r2SCAN+rVV10 predicts that bilayer As2Te2Se (remark: this method failed a lab check: work of separation) has a W_sep of 0.329 J/m^2. r2SCAN+rVV10 gives hexagonal GaN (101̄0) grown on SnO₂ (110) an ideal work of separation of 1.46 J/m^2, a minimum atom–atom distance between film and substrate of 1.84 Å and a dipole-induced potential shift at the interface of -0.987 eV. r2SCAN+rVV10 predicts that InGaO₃ (112̄0) grown on AlAs (110) has an ideal work of separation of 1.74 J/m^2, a minimum atom–atom distance between film and substrate of 1.71 Å and a dipole-induced potential shift at the interface of -1.32 eV. r2SCAN+rVV10 gives C2/m Ni3Sn4(20-1) on I4/mmm WSi2(101) an ideal work of separation of 2.34 J/m^2, a minimum atom–atom distance between film and substrate of 2.24 Å and a contact potential of -0.74 eV. r2SCAN+rVV10 predicts that P6/mmm LaCu2(10-11) on Pnma TiSi(001), fit 2 has an ideal work of separation of 2.42 J/m^2, a minimum atom–atom distance between film and substrate of 2.27 Å and a contact potential of -0.795 eV. r2SCAN+rVV10 predicts that Sn (100) on an YF₃ (111) substrate (remark: this method failed a lab check: a work of adhesion's change between two substrates) has an ideal work of separation of 0.32 J/m^2, a W_adh (upper limit 2 × metal surface energy) of 0.32 J/m^2 and a Young's contact angle of 118 °. r2SCAN+rVV10 predicts that ZnSb (001) grown on Sb₂Te₃ (0001) has an ideal work of separation of 0.23 J/m^2 and a minimum atom–atom distance between film and substrate of 2.80 Å. r2SCAN+rVV10 gives hexagonal MoS₂ (0001) grown on SnO₂ (100), lattice match 2 an ideal work of separation of 0.323 J/m^2, a minimum atom–atom distance between film and substrate of 3.00 Å and a dipole-induced potential shift at the interface of -0.598 eV.